We ran r2SCAN+rVV10 on Fm-3m CaSe(100) on R-3m KHoS2(0001), fit 2 and found that its separation work is 0.187 J/m2, its d_min (film–substrate) is 3.33 Å and its interface dipole is 0.426 eV.
When fcc Cu(111) on β-Lu2Si2O7(110) is calculated with r2SCAN+rVV10 (remark: this method failed a lab check: work of separation), the separation work is 0.91 J/m2.
We ran r2SCAN+rVV10 on cubic RbCl(100) on tetragonal BaO2(001) and found that its separation work is 0.30 J/m2, its d_min (film–substrate) is 2.72 Å and its interface dipole is -0.12 eV.
We ran r2SCAN+rVV10 on Heusler Co2MnGe(110) on fcc Au(110) and found that its separation work is 2.91 J/m2, its d_min (film–substrate) is 2.60 Å and its interfacial contact potential is -0.364 eV.
We ran r2SCAN+rVV10 on cubic YSe(100) on cubic InAs(100) (remark: this method failed a lab check: work of separation) and found that its separation work is 0.962 J/m2.
We ran r2SCAN+rVV10 on cubic RbF(100) on orthorhombic Sr2Nb2O7(010) and found that its separation work is 0.600 J/m2, its d_min (film–substrate) is 2.51 Å and its interface dipole is -2.26 eV.
We ran r2SCAN+rVV10 on tetragonal FePt(001) on orthorhombic RuP2(101) (remark: this method failed a lab check: work of separation) and found that its separation work is 4.13 J/m2.
When hexagonal Mg(10-10) on cubic MgAu(110) is calculated with r2SCAN+rVV10, the separation work is 1.64 J/m2, the d_min (film–substrate) is 2.65 Å and the interfacial contact potential is -0.503 eV.